DFT results

HSE06 hybrid DFT run on Pb6(BAs4O16)(AsO4) [No. 81] finished: theoretical band gap = 4.46 eV
r²SCAN+rVV10 run on C9H13ClN2O2 [No. 2] finished: elastic constant (C24) = -2.1 GPa, elastic constant (C25) = 1.3 GPa, elastic constant (C26) = 0.6 GPa, elastic constant (C34) = 3.1 GPa, elastic constant (C35) = 2.2 GPa, elastic constant (C36) = -0.2 GPa
optB86b-vdW run on AlSiTe [No. 166] finished: volume = 27.2 Å³/atom
r2SCAN meta-GGA run on Ba3Ca2Au4Zn2 [P-3m1] finished: daylight through a 10 nm film = 43 %, width of hyperbolic range = 0.00 eV, mean interband ε2 from 800 to 2500 nm = 38
r2SCAN meta-GGA run on PtZnIn4 [No. 123] finished: states at Fermi level with spin-orbit coupling = 0.34 per eV per atom
HSE06 hybrid DFT run on Y2InP [R-3m], neutral Y-on-In antisite, 28-atom cell finished: density of states within about 0.4 eV of the Fermi level = 0.441 states/eV per atom
r2SCAN meta-GGA run on RhPtCu3 [No. 12] finished: plasma frequency = 4.69 eV, rms Fermi velocity = 4.19 ×10⁵ m/s, resistivity times mean free path = 10.6 ×10⁻¹⁶ Ω m², lowest plasma frequency = 3.59 eV, highest plasma frequency = 5.84 eV, resistivity times mean free path along best axis = 7.26 ×10⁻¹⁶ Ω m²
r2SCAN meta-GGA run on Heusler Ni2CuSb finished: shear modulus = 32 GPa, Young's modulus = 90 GPa
r2SCAN meta-GGA run on beta-CdP2 [P43212] finished: rms displacement along one axis at 0 K (Cd) = 0.044 Å, rms displacement along one axis at 0 K (P) = 0.050 Å
r²SCAN+SOC run on Sc2Te3 [No. 148], holes (remark: The undoped crystal's own electrons and holes change the coefficient by 10 μV/K or more up to 10¹⁸ per cm³ at 300 K, up to 10¹⁹ at 600 K and up to 10²⁰ at 900 K, and the second set's often at heavier doping and lower temperature too. Those values hang on the gap, and on giving electrons and holes the same relaxation time. r2SCAN usually makes a gap too narrow. HSE06 gives these bands a gap of 0.56 eV) finished: Seebeck coefficient at 600 K (doping 1e+18 per cm³) = 124 μV/K, Seebeck coefficient at 600 K (doping 1e+19 per cm³) = 159 μV/K, Seebeck coefficient at 600 K (doping 1e+20 per cm³) = 100 μV/K
HSE06+SOC run on CuBSeS [No. 24], holes finished: highest power factor over relaxation time (300 K) = 20 ×10¹⁰ W/(m K² s), highest power factor over relaxation time (600 K) = 50 ×10¹⁰ W/(m K² s), highest power factor over relaxation time (900 K) = 68 ×10¹⁰ W/(m K² s)
r2SCAN meta-GGA run on La2HfCo [No. 62] finished: electrons per atom (filled shells, La 5d) = 2.4, band centre from the Fermi level (filled shells, La 5d) = -1.52 eV, electrons per atom (filled shells, La 4f) = 0.2, band centre from the Fermi level (filled shells, La 4f) = -1.17 eV, electrons per atom (filled shells, Hf 5d) = 2.7, band centre from the Fermi level (filled shells, Hf 5d) = -1.54 eV